DFT results

| Compound | Space group | Method | Result |
|---|---|---|---|
| Ba₂SrZnS₄ | Cmmm | DFT (LDA) | unit-cell volume (16 atoms) 429.8 Å³ |
| ZnCdO4 | P21/c | BLYP | unit cell volume (12 atoms) 143.8 Å³ |
| NaGaSnS₄ | I4̄ | PET-OMAD-S (machine-learned potential) | cell volume V 359.1 Å³; number of atoms in the cell 14 |
| Zr₂RhZn | Fm3̄m | DFT (r2SCAN) | unit cell volume 289.9 Å³; number of atoms in the cell 16 |
| VNiZn | Imm2 | PET-OMat-S (machine-learned potential) | volume of the unit cell 74.88 Å³; number of atoms in the cell 6 |
| ReMnAl₂Sn₂ | P4̄m2 | DFT (PBEsol) | unit-cell volume 107.3 Å³; number of formula units Z 1 |
| Ba₂GeO₄ | P2₁/c | DFT (r2SCAN) | volume of the conventional unit cell (Z = 4) 477.1 Å³ |
| ScGaAl₂N₄ | P4̄2m | DFT (PBE) | cell volume 95.14 Å³; number of formula units Z 1 |
| Ca₆N₃HCl₂ | P3̄m1 | DFT (r2SCAN) | unit cell volume 215.3 Å³; number of atoms in the cell 12 |
| YAl₃N₄ | C2/m | MACE-MPA-0 (machine-learned potential) | cell volume V (32 atoms) 391.4 Å³ |
| Rb2Y2W3O13 | C2/c | DFT (r2SCAN) | volume of the unit cell 1634 Å³; number of formula units Z 4; volume per atom 20.42 Å³ |
| W₂PtNi | Pmmm | DFT (r2SCAN) | unit cell volume 57.16 Å³; number of formula units Z 1 |
| RaCaSe₂ | R3̄m | hybrid DFT (HSE06) | unit cell volume (hexagonal axes) 390.9 Å³; number of atoms in the cell 12 |
| BaSrTi₂S₆ | P4/mmm | SevenNet-l3i5 (machine-learned potential) | conventional cell volume 223.4 Å³; number of formula units Z 1 |
| CaZnCu4O6 | Pmm2 | optB88-vdW | cell volume V 134.9 Å³; number of atoms in the cell 12; volume per atom 11.24 Å³ |
| Ca2MgN2 | C2/m | DFT (PBEsol) | cell volume 339.4 Å³; number of formula units Z 4; volume per atom 16.97 Å³ |
| AgIn₂SbTe₂ | I4̄m2 | r²SCAN+rVV10 | volume of the unit cell 406.6 Å³; number of formula units Z 2 |
| Zn₂SiO₄ | Pc | DFT (r2SCAN) | unit cell volume 172.2 Å³; number of formula units Z 2 |
| NiSn | Pnma | DFT (PBEsol) | volume of the unit cell 129.5 Å³; number of formula units Z 4; volume per atom 16.19 Å³ |
| ordered Zr₀.₅Ti₀.₅Ge₀.₅Si₁.₅ | Pmma | DFT (r2SCAN) | conventional cell volume 190.3 Å³; number of atoms in the cell 12 |
| rock-salt HfN | - | AM05 | volume of the unit cell (Z = 4) 90.17 Å³ |
| MgBe₂Cl₆ | Ccce | r²SCAN+rVV10 | cell volume V 774.0 Å³; number of formula units Z 4; volume per atom 21.50 Å³ |
| LaBi₂O₄Br | P4/mmm | r²SCAN+D3(BJ)-ATM | cell volume (8 atoms) 146.5 Å³ |
| Cs2LiYBi2 | Ibam | r²SCAN+rVV10 | volume of the conventional unit cell 978.5 Å³; number of formula units Z 4; volume per atom 40.77 Å³ |
| Ga₂AlN₃ | P6₃mc | PET-MAD-S 1.6 (machine-learned potential) | unit cell volume 132.7 Å³; number of formula units Z 2; volume per atom 11.06 Å³ |
| Pb₂MgF₆ | I4/mmm | DFT (r2SCAN) | cell volume (18 atoms) 241.6 Å³ |
| Mg2Ir2Be | P4/mbm | DFT (r2SCAN) | unit cell volume 150.6 Å³; number of atoms in the cell 10 |
| La₄BiO₄Br | C2/m | DFT (r2SCAN) | unit-cell volume 452.2 Å³; number of atoms in the cell 20; volume per atom 22.61 Å³ |
| ZrTi3O8 | I-42m | DFT (LDA) | unit-cell volume 235.6 Å³; number of formula units Z 2 |
| La₃MnN₅ | I4/mcm | r²SCAN+rVV10 | unit cell volume 523.1 Å³; number of atoms in the cell 36 |
| BaMg12 | I4/mmm | DFT (r2SCAN) | unit cell volume (Z = 2) 663.8 Å³; volume per atom 25.53 Å³ |
| GaAlPSb | P-4m2 | DFT (PBEsol) | unit cell volume 194.6 Å³; number of atoms in the cell 8 |